Calculated properties

formula  symmetry  functional  result
trigonal Sr3Hf2PbO9  No. 164  DFT (LDA)  volume of the unit cell 207.0 Å³; number of formula units Z 1
YGe  P21/m  DFT-PBEsol  volume of the unit cell (Z = 2) 88.09 Å³; volume per atom 22.02 Å³
Fe3Co4Si  P4/mmm  DFT-PBEsol  volume of the unit cell 86.11 Å³; number of atoms in the cell 8
triclinic CuPS3  No. 1  PET-MAD-S 1.6 (machine-learned potential)  volume of the unit cell 212.7 Å³; number of atoms in the cell 10